Q: What does r²SCAN give for Ba3Zn2 (P4/mmm)?
A: The mean Bader basin volume (Ba) is 40.5 Å³ and the mean Bader basin volume (Zn) is 38.9 Å³.

Task: estimate the r2SCAN+rVV10 result for C₅H₄AgN₂O₆Re (No. 14).
Answer: energy above hull 213 meV/atom, cohesive energy 5.15 eV/atom, density 3.46 g/cm³ and formation energy with spin-orbit coupling -0.638 eV/atom

Task: estimate the r2SCAN+rVV10 result for Ag₃AsSe₄ (No. 31).
Answer: theoretical band gap 0.33 eV

Task: estimate the r²SCAN result for Zr3Fe8Al (R3m).
Answer: electrons per atom (filled shells, Zr 4d) 3.2, band centre from the Fermi level (filled shells, Zr 4d) -2.30 eV, electrons per atom (filled shells, Fe 3d) 6.8, band centre from the Fermi level (filled shells, Fe 3d) -2.40 eV, electrons per atom (filled shells, Al 3p) 2.6 and band centre from the Fermi level (filled shells, Al 3p) -3.23 eV

Q: What does r²SCAN give for Al₁₄Cu₃S₂₄ (No. 8)?
A: The net magnetic moment is 0.00 μB/atom.

Task: estimate the LDA result for AsBaMnNiSb (No. 20) (remark: doubtful: it includes the strain energy of another functional's geometry).
Answer: formation energy -0.48 eV/atom

Q: What does r2SCAN+rVV10 give for the RbHoS₂(0001)/BaTe₂(112) interface?
A: The work of separation is 0.26 J/m², the shortest distance across is 3.57 Å and the interface dipole is -1.56 eV.

Task: estimate the HSE06 + SOC result for Cu₂SSiTe₃Zn (No. 8).
Answer: undoped Seebeck coefficient (600 K) -208 μV/K and undoped Seebeck coefficient (900 K) -174 μV/K

Task: estimate the LDA result for La₂N₂S₂Ti (No. 139) (remark: doubtful: the gap is so narrow that the bands may be inverted).
Answer: mean electron effective mass 0.17 m_e

Q: What does optPBE-vdW give for As₂BaHfO₈ (No. 164)?
A: The hole mass (harmonic mean over directions) is 2.072 m_e.

Task: estimate the r²SCAN result for CdTi₂ (No. 139).
Answer: resistivity times mean free path along worst axis 30.3 ×10⁻¹⁶ Ω m²

Task: estimate the r2SCAN+rVV10 result for Rb2Al2Sb3 (C2/m) (remark: may be too low, without LO-TO splitting).
Answer: highest phonon frequency 307 cm-1